{"formula": "ordered IrAs₀.₅P₁.₅", "sg": "P2₁", "xc": "r²SCAN+rVV10", "G [GPa]": 136, "modulus of elasticity [GPa]": 333}
{"formula": "IrPd₂Zn₅", "sg": "I4/mmm", "xc": "r²SCAN", "G [GPa]": 59.8, "modulus of elasticity [GPa]": 160, "Poisson's ratio ν": 0.34, "crystal density [g/cc]": 11, "bulk modulus B [GPa]": 163, "A^U": 0.90}
{"formula": "elpasolite Cs2KInF6", "sg": "Fm-3m", "xc": "r²SCAN", "G [GPa]": 18.0, "modulus of elasticity [GPa]": 46.6, "Poisson's ratio ν": 0.29, "crystal density [g/cc]": 4.47, "bulk modulus B [GPa]": 37.4, "A^U": 0.87}
{"formula": "OsV", "sg": "Pm3̄m", "xc": "r²SCAN", "G [GPa]": 142, "modulus of elasticity [GPa]": 367, "Poisson's ratio ν": 0.29, "crystal density [g/cc]": 14.7, "bulk modulus B [GPa]": 296, "A^U": 0.05}